Computed values

* tetragonal AlInAs2(001) [zincblende (100)]/tetragonal BaMoO4(001) stack: r2SCAN+rVV10 with HSE06 band edges valence band step from BaMoO4 to AlInAs2 4.42 eV, conduction band step from BaMoO4 to AlInAs2 0.289 eV
* orthorhombic BaSiO3(001)/tetragonal AgAlSe2(101) stack: r2SCAN+rVV10 with HSE06 band edges valence band step from AgAlSe2 to BaSiO3 -1.83 eV, conduction band step from AgAlSe2 to BaSiO3 2.31 eV
* tetragonal La2O2Te(101)/tetragonal HfO2(101) stack: r2SCAN+rVV10 with HSE06 band edges valence band step from HfO2 to La2O2Te 3.99 eV, conduction band step from HfO2 to La2O2Te 0.30 eV
* monoclinic HfS3(001)/tetragonal Ba2OTe(001) stack: r2SCAN+rVV10 with HSE06 band edges valence band step from Ba2OTe to HfS3 -1.68 eV, conduction band step from Ba2OTe to HfS3 -2.16 eV
* tetragonal CaWO4(001)/tetragonal Ag2ZnSnS4(001) stack: r2SCAN+rVV10 with HSE06 band edges valence band step from Ag2ZnSnS4 to CaWO4 -3.20 eV, conduction band step from Ag2ZnSnS4 to CaWO4 1.05 eV
* Fdd2 Ba3P4(110) on R-3m CuFeO2(01-12): r2SCAN+rVV10 with HSE06 band edges valence band step from CuFeO2 to Ba3P4 0.72 eV, conduction band step from CuFeO2 to Ba3P4 0.07 eV
* rhombohedral CaSnO3(01-12)/monoclinic Al2O3(100) stack: r2SCAN+rVV10 with HSE06 band edges valence band step from Al2O3 to CaSnO3 -0.43 eV, conduction band step from Al2O3 to CaSnO3 -2.26 eV
* I41/a CaWO4(112) on R-3m BaNiF6(10-10): r2SCAN+rVV10 with HSE06 band edges valence band step from BaNiF6 to CaWO4 2.18 eV, conduction band step from BaNiF6 to CaWO4 3.78 eV
* cubic PbTiO3(110)/trigonal BaMg2P2(0001) stack: r2SCAN+rVV10 with HSE06 band edges valence band step from BaMg2P2 to PbTiO3 -1.81 eV, conduction band step from BaMg2P2 to PbTiO3 -0.859 eV
* orthorhombic BeAl2O4(100)/orthorhombic BaSiO3(001) stack: r2SCAN+rVV10 with HSE06 band edges valence band step from BaSiO3 to BeAl2O4 0.172 eV, conduction band step from BaSiO3 to BeAl2O4 2.12 eV
* I-42d AgGaS2(101) on P42/ncm AuBr(001): r2SCAN+rVV10 with HSE06 band edges valence band step from AuBr to AgGaS2 -0.15 eV, conduction band step from AuBr to AgGaS2 -0.38 eV
* cubic Si(111)/orthorhombic Ba2ZnAs2(110) stack: r2SCAN+rVV10 with HSE06 band edges valence band step from Ba2ZnAs2 to Si -0.10 eV, conduction band step from Ba2ZnAs2 to Si -0.10 eV
* cubic RbCl(100)/orthorhombic Cu2CdGeS4(110) stack: r2SCAN+rVV10 with HSE06 band edges valence band step from Cu2CdGeS4 to RbCl -2.45 eV, conduction band step from Cu2CdGeS4 to RbCl 2.15 eV
* rhombohedral TeO3(01-12)/tetragonal Ca2ZnN2(001) stack: r2SCAN+rVV10 with HSE06 band edges valence band step from Ca2ZnN2 to TeO3 -2.71 eV, conduction band step from Ca2ZnN2 to TeO3 -1.16 eV
* tetragonal Sr4P2O(101)/tetragonal Ca4As2O(001) stack: r2SCAN+rVV10 with HSE06 band edges valence band step from Ca4As2O to Sr4P2O -0.04 eV, conduction band step from Ca4As2O to Sr4P2O 0.00 eV
* rhombohedral NaInSe2(10-14)/orthorhombic Zn2SnO4(100) [spinel (110)] stack, lattice match 2: r2SCAN+rVV10 with HSE06 band edges valence band step from Zn2SnO4 to NaInSe2 2.09 eV, conduction band step from Zn2SnO4 to NaInSe2 1.05 eV